First-principles data

r2SCAN run on Sr2Ni3CuGe4 (P-4m2) finished: interband ε2 (0.5 eV) = 81, interband ε2 (0.75 eV) = 47, interband ε2 (1 eV) = 28, interband ε2 (1.25 eV) = 22, interband ε2 (1.5 eV) = 15, interband ε2 (2 eV) = 9.0
r2SCAN+U run on MnAuO3 (P2_1/m) finished: net magnetic moment = 0.00 μB per atom
r2SCAN+rVV10 run on BiSeO2 (Cm) finished: volume = 17.1 Å³ per atom
r2SCAN+rVV10 run on Ba2GaSnP (P2_1/m), at 300 K finished: frequency below which heat is carried in 100 nm grains (50%) = 48 cm-1, frequency below which heat is carried in 100 nm grains (90%) = 86 cm-1
r2SCAN+rVV10 run on NaAg2AsCl6 (R3) finished: field gradient Vzz (Na) = 0.125 ×10²¹ V/m², field gradient's asymmetry (Na) = 0.00, quadrupole coupling size (Na) = 0.315 MHz, highest NQR line (Na) = 0.157 MHz, field gradient Vzz (As) = -0.53 ×10²¹ V/m², field gradient's asymmetry (As) = 0.00
r2SCAN run on Ca2YInO (P4/mmm) finished: interband ε2 (0.5 eV) = 22, interband ε2 (0.75 eV) = 16, interband ε2 (1 eV) = 14, interband ε2 (1.25 eV) = 14, interband ε2 (1.5 eV) = 14, interband ε2 (2 eV) = 16
r2SCAN+rVV10 run on Ta2Se9 (P-1) finished: mean electron effective mass = 1.40 electron masses
r2SCAN run on Co4Pd12S7 (I-43m) finished: net magnetic moment = 0.00 μB per atom
HISS run on TiS2 (I4_1/amd) finished: computed widest gap near the Fermi level = 0.308 eV, computed gap between filled and empty levels = 0.308 eV [experimental value: TiS2 (1T, P-3m1): band gap 0.17 eV]
r2SCAN run on TiMoPd6 (Pmm2) finished: volume = 14.8 Å³ per atom
HSE06 run on Ag2Te2Se (C2/m) finished: computed band gap with spin-orbit coupling = 0.00 eV
HSE06 run on PdSb2 (Fm-3m) finished: lowest optical phonon at the zone centre (negative if imaginary) = 101.0 cm⁻¹